[PET-OMAD-S (machine-learned potential)] 2H-InAs: volume of the conventional unit cell = 113.1 Å³, number of atoms in the cell = 4
[MACE-MPA-0 (machine-learned potential)] NiAgCu2 [I-4m2]: unit cell volume (Z = 2) = 105.7 Å³
[r2SCAN+D3(BJ)] HgBe5S3Se3 [P3m1]: volume of the conventional unit cell = 206.9 Å³, number of formula units Z = 1
[r2SCAN+U] Rb2Cu(H2P2O7)2·2H2O [P-1]: cell volume V = 377.3 Å³, number of atoms in the cell = 31